DFT results

the study of adsorption in HSE06 (starting from r2SCAN+rVV10's structures) gives the (11-20) surface of Li3Ag3Sn (R3m) an E_ads(H) from HSE06 of -0.22 eV.
the study of adsorption in HSE06 (starting from r2SCAN's structures) predicts that a (310)-oriented surface of W4ReSi10 (I4/m) has an E_ads(H) from HSE06 of -0.64 eV, an E_ads(Cl) from HSE06 of -1.18 eV and a hydrogen adsorption energy minus chlorine adsorption energy with the HSE06 hybrid functional of 0.55 eV.